In2HfO5 (Cmcm, orthorhombic) by r2SCAN -> magnetic moment 0.00 μB/formula unit
LiZnGa3As4 (P-42m, tetragonal) by r2SCAN -> total magnetic moment per formula unit 0.00 μB
CoNiBe2 (Pmc2_1, orthorhombic) by r2SCAN -> M_tot 0.00 μB per formula unit
ScZr2Bi (P4_2/mmc, tetragonal) by r2SCAN (remark: the magnetic order is undecided) -> magnetic moment per formula unit 0.10 μB
MgGa (Cmcm, orthorhombic) by r2SCAN -> net moment per formula unit 0.00 μB
LaRh3 (R-3m, rhombohedral) by r2SCAN -> magnetic moment per formula unit 0.00 μB
AgBiF4 (P4/mmm, tetragonal) by r2SCAN0 -> M_tot 0.00 μB per formula unit
MnP-type VAs (Pnma, orthorhombic) by PBEsol -> magnetic moment per formula unit 0.00 μB
HfBi4 (P4/mcc, tetragonal) by r2SCAN+rVV10 -> magnetic moment 0.00 μB per formula unit
VSn2Se6 (C2/m, monoclinic) by vdW-DF-C09 (remark: another spin order may be lower) -> total magnetic moment 1.15 μB/formula unit
RaMn2As2 (I4/mmm, tetragonal) by r2SCAN+rVV10 -> total spin moment 0.00 μB per formula unit
Mn2Ni2Be (I4/mmm) by r2SCAN+rVV10 -> magnetic moment per formula unit 0.00 μB